First-principles data

We ran DFT-r2SCAN on CaCu₂Ge₂ (I4/mmm, #139) and found that its ωp,min over all directions is 5.47 eV, its free-carrier plasma frequency along the direction where it is highest is 6.97 eV, its rms electron velocity at the Fermi level is 8.99 10⁵ m/s, its resistivity–MFP product is 12.4 10⁻¹⁶ Ω m², its (ρλ)_min (best transport axis) is 9.6 10⁻¹⁶ Ω m² and its resistivity times electron mean free path along the axis where the product is largest is 14.6 10⁻¹⁶ Ω m².

When CaRhAsF (P4/nmm) is calculated with DFT-r2SCAN, the ωp,min over all directions is 0.24 eV, the free-carrier plasma frequency along the direction where it is highest is 3.94 eV, the rms electron velocity at the Fermi level is 3.87 10⁵ m/s, the resistivity–MFP product is 20.5 10⁻¹⁶ Ω m², the (ρλ)_min (best transport axis) is 13.7 10⁻¹⁶ Ω m² and the majority-minus-minority spin polarisation of the current is 0.0 %.

When Nb2N (Pnnm) is calculated with DFT-r2SCAN, the ωp,min over all directions is 4.72 eV, the free-carrier plasma frequency along the direction where it is highest is 5.91 eV, the rms electron velocity at the Fermi level is 5.52 10⁵ m/s, the resistivity–MFP product is 10.5 10⁻¹⁶ Ω m², the (ρλ)_min (best transport axis) is 8.9 10⁻¹⁶ Ω m² and the resistivity times electron mean free path along the axis where the product is largest is 11.8 10⁻¹⁶ Ω m².

When Ca₆Tl₅F₂ (I4/mmm, #139) is calculated with DFT-PBE, the ωp,min over all directions is 0.41 eV, the free-carrier plasma frequency along the direction where it is highest is 5.81 eV, the rms electron velocity at the Fermi level is 7.06 10⁵ m/s, the resistivity–MFP product is 17.4 10⁻¹⁶ Ω m², the (ρλ)_min (best transport axis) is 11.6 10⁻¹⁶ Ω m² and the majority-minus-minority spin polarisation of the current is 0.0 %.

We ran r2SCAN+rVV10 on Ti₂NbAu (P4₂/mmc, #131) and found that its ωp,min over all directions is 2.67 eV, its free-carrier plasma frequency along the direction where it is highest is 3.31 eV, its rms electron velocity at the Fermi level is 3.13 10⁵ m/s, its resistivity–MFP product is 17.3 10⁻¹⁶ Ω m², its (ρλ)_min (best transport axis) is 15.5 10⁻¹⁶ Ω m² and its resistivity times electron mean free path along the axis where the product is largest is 22.3 10⁻¹⁶ Ω m².

We ran DFT-PBEsol on Sc₅Tl₃ (P6₃/mcm, #193) and found that its ωp,min over all directions is 1.51 eV, its free-carrier plasma frequency along the direction where it is highest is 1.71 eV, its rms electron velocity at the Fermi level is 1.30 10⁵ m/s, its resistivity–MFP product is 29.3 10⁻¹⁶ Ω m², its (ρλ)_min (best transport axis) is 25.7 10⁻¹⁶ Ω m² and its resistivity times electron mean free path along the axis where the product is largest is 31.4 10⁻¹⁶ Ω m².

When NaGe (Cmcm, #63) is calculated with DFT-r2SCAN, the ωp,min over all directions is 3.19 eV, the free-carrier plasma frequency along the direction where it is highest is 5.10 eV, the rms electron velocity at the Fermi level is 7.45 10⁵ m/s, the resistivity–MFP product is 24.3 10⁻¹⁶ Ω m², the (ρλ)_min (best transport axis) is 14.9 10⁻¹⁶ Ω m² and the resistivity times electron mean free path along the axis where the product is largest is 38.6 10⁻¹⁶ Ω m².

We ran DFT-r2SCAN on LaAlSi (I4₁md, #109) and found that its ωp,min over all directions is 1.32 eV, its free-carrier plasma frequency along the direction where it is highest is 1.48 eV, its rms electron velocity at the Fermi level is 4.31 10⁵ m/s, its resistivity–MFP product is 112.4 10⁻¹⁶ Ω m², its (ρλ)_min (best transport axis) is 106.1 10⁻¹⁶ Ω m² and its resistivity times electron mean free path along the axis where the product is largest is 127.7 10⁻¹⁶ Ω m².